DFT results

At the r2SCAN level, PmRhTeO6 (P-31c, no. 163) shows an average QTAIM atomic volume of Pm of 16.6 Å³, an average QTAIM atomic volume of Rh of 12.0 Å³, an average QTAIM atomic volume of Te of 8.7 Å³ and an average QTAIM atomic volume of O of 13.6 Å³.
At the r²SCAN+rVV10 level, C8H18Cl4N2O4Pt (P21/c, no. 14) shows an average QTAIM atomic volume of N of 9.8 Å³, an average QTAIM atomic volume of H of 4.3 Å³, an average QTAIM atomic volume of Pt of 20.9 Å³, an average QTAIM atomic volume of C of 7.0 Å³, an average QTAIM atomic volume of O of 16.5 Å³ and an average QTAIM atomic volume of Cl of 28.3 Å³.
According to r2SCAN, δ-ZrH2 has an average QTAIM atomic volume of Zr of 14.2 Å³ and an average QTAIM atomic volume of H of 6.7 Å³.
According to r2SCAN, Ca4RuIr2 (C2/m) has an average QTAIM atomic volume of Ca of 14.9 Å³, an average QTAIM atomic volume of Ru of 31.7 Å³ and an average QTAIM atomic volume of Ir of 34.5 Å³.
According to r2SCAN, CsScTe3O8 (P-1) has an average QTAIM atomic volume of Cs of 36.6 Å³, an average QTAIM atomic volume of Sc of 8.5 Å³, an average QTAIM atomic volume of Te of 19.2 Å³ and an average QTAIM atomic volume of O of 16.4 Å³.
At the r2SCAN level, Y2ScGaN (P4/mmm, no. 123) shows an average QTAIM atomic volume of Y of 16.5 Å³, an average QTAIM atomic volume of Sc of 13.1 Å³, an average QTAIM atomic volume of Ga of 37.6 Å³ and an average QTAIM atomic volume of N of 15.1 Å³.